Calculated properties

| Compound | Symmetry | Method | Result |
|---|---|---|---|
| Ni7IrPt4 | P-3m1 | r²SCAN | n(Ni 3d) per atom summed over filled states 8.7; centre of gravity of the occupied Ni 3d states with respect to the Fermi energy -2.16 eV; n(Ir 5d) per atom summed over filled states 8.0; centre of gravity of the occupied Ir 5d states with respect to the Fermi energy -3.78 eV; n(Pt 5d) per atom summed over filled states 9.0; centre of gravity of the occupied Pt 5d states with respect to the Fermi energy -3.99 eV |
| intermetallic Y₂Pd₂Zn₁₅ | R-3m, rhombohedral | r²SCAN | n(Y 4d) per atom summed over filled states 2.8; centre of gravity of the occupied Y 4d states with respect to the Fermi energy -2.17 eV; n(Pd 4d) per atom summed over filled states 9.5; centre of gravity of the occupied Pd 4d states with respect to the Fermi energy -3.13 eV; n(Zn 3d) per atom summed over filled states 10; centre of gravity of the occupied Zn 3d states with respect to the Fermi energy -7.69 eV |
| manganese iron tungsten oxide Mn₂FeWO₆ | P1, triclinic | r2SCAN+U | n(Mn 3d) per atom summed over filled states 5.2; centroid of the occupied Mn 3d PDOS (E_VBM = 0) -2.91 eV; n(Fe 3d) per atom summed over filled states 6.2; centroid of the occupied Fe 3d PDOS (E_VBM = 0) -3.45 eV; n(W 5d) per atom summed over filled states 3.0; centroid of the occupied W 5d PDOS (E_VBM = 0) -6.13 eV |
| nickel manganese telluride NiMn₂Te₄ | Fd-3m, cubic | r²SCAN | n(Te 5p) per atom summed over filled states 4.5; centre of gravity of the occupied Te 5p states with respect to the Fermi energy -3.14 eV |
| thallium magnesium bromide Tl₂MgBr₈ | C2/c, monoclinic | r2SCAN+rVV10 | n(Tl 6s) per atom summed over filled states 1.2; centroid of the occupied Tl 6s PDOS (E_VBM = 0) -5.92 eV; n(Tl 6p) per atom summed over filled states 1.4; n(Br 4p) per atom summed over filled states 5.4; centroid of the occupied Br 4p PDOS (E_VBM = 0) -1.45 eV |
| titanium tantalum boride TiTaB₂ | Amm2, orthorhombic | r²SCAN | n(Ti 3d) per atom summed over filled states 2.8; centre of gravity of the occupied Ti 3d states with respect to the Fermi energy -2.00 eV; n(Ta 5d) per atom summed over filled states 3.9; centre of gravity of the occupied Ta 5d states with respect to the Fermi energy -2.76 eV; n(B 2p) per atom summed over filled states 2.6; centre of gravity of the occupied B 2p states with respect to the Fermi energy -3.94 eV |
| intermetallic Ag₃Au₆Al | P2₁/m, monoclinic | r²SCAN | n(Ag 4d) per atom summed over filled states 9.9; centre of gravity of the occupied Ag 4d states with respect to the Fermi energy -4.59 eV; n(Au 5d) per atom summed over filled states 9.7; centre of gravity of the occupied Au 5d states with respect to the Fermi energy -4.70 eV; n(Al 3p) per atom summed over filled states 2.5; centre of gravity of the occupied Al 3p states with respect to the Fermi energy -4.74 eV |
| intermetallic Y₂TaPd₉ | P4/mmm, tetragonal | r²SCAN | n(Y 4d) per atom summed over filled states 2.0; centre of gravity of the occupied Y 4d states with respect to the Fermi energy -2.95 eV; n(Ta 5d) per atom summed over filled states 3.6; centre of gravity of the occupied Ta 5d states with respect to the Fermi energy -3.57 eV; n(Pd 4d) per atom summed over filled states 9.3; centre of gravity of the occupied Pd 4d states with respect to the Fermi energy -3.13 eV |
| potassium palladium platinum oxide K₂PdPtO₄ | Amm2, orthorhombic | r²SCAN | n(O 2p) per atom summed over filled states 4.9; centroid of the occupied O 2p PDOS (E_VBM = 0) -3.40 eV |
| rubidium zirconium titanium sulfide Rb₂ZrTiS₅ | Cmc2₁, orthorhombic | r2SCAN+rVV10 | n(Rb 4p) per atom summed over filled states 6.0; centroid of the occupied Rb 4p PDOS (E_VBM = 0) -9.67 eV; n(Zr 4d) per atom summed over filled states 2.7; n(Ti 3d) per atom summed over filled states 2.6; n(S 3p) per atom summed over filled states 4.8; centroid of the occupied S 3p PDOS (E_VBM = 0) -1.74 eV |
| sodium thallium chloride Na₃TlCl₆ | P-31c, trigonal | r2SCAN+rVV10 | n(Tl 6s) per atom summed over filled states 1.0; centroid of the occupied Tl 6s PDOS (E_VBM = 0) -5.26 eV; n(Tl 6p) per atom summed over filled states 1.3; n(Cl 3p) per atom summed over filled states 5.6; centroid of the occupied Cl 3p PDOS (E_VBM = 0) -0.87 eV |
| CaCrCuAs2 | I-4m2 | r²SCAN | n(As 4p) per atom summed over filled states 4.2; centre of gravity of the occupied As 4p states with respect to the Fermi energy -3.43 eV |
| intermetallic Ca₃La₂Sn₄ | P2₁/c, monoclinic | r²SCAN | n(La 5d) per atom summed over filled states 2.0; centroid of the occupied La 5d PDOS (E_VBM = 0) -1.82 eV; n(La 4f) per atom summed over filled states 0.1; centroid of the occupied La 4f PDOS (E_VBM = 0) -1.08 eV; n(Sn 5s) per atom summed over filled states 1.5; centroid of the occupied Sn 5s PDOS (E_VBM = 0) -7.06 eV |
| RhCuGe2 | Pmc21 | r²SCAN | n(Rh 4d) per atom summed over filled states 8.4; centre of gravity of the occupied Rh 4d states with respect to the Fermi energy -3.16 eV; n(Cu 3d) per atom summed over filled states 9.7; centre of gravity of the occupied Cu 3d states with respect to the Fermi energy -3.88 eV; n(Ge 4s) per atom summed over filled states 1.5; centre of gravity of the occupied Ge 4s states with respect to the Fermi energy -9.04 eV |
| potassium cobalt platinum sulfide K₂CoPt₂S₄ | C2/m, monoclinic | r²SCAN | n(S 3p) per atom summed over filled states 4.7; centroid of the occupied S 3p PDOS (E_VBM = 0) -4.16 eV |
| CeSe₂I₂ | C2/m, monoclinic | r2SCAN+rVV10 | n(Ce 5d) per atom summed over filled states 2.2; n(Ce 4f) per atom summed over filled states 1.1; centroid of the occupied Ce 4f PDOS (E_VBM = 0) -0.71 eV; n(Se 4p) per atom summed over filled states 4.1; centroid of the occupied Se 4p PDOS (E_VBM = 0) -2.31 eV; n(I 5p) per atom summed over filled states 5.2 |